ordered Cs$_{0.75}$K$_{0.25}$Sn [Cmcm, #63] was studied in r²SCAN, where its volume of the conventional unit cell equals 1648 Å³, its number of atoms in the cell equals 32 and its volume per atom equals 51.51 Å³.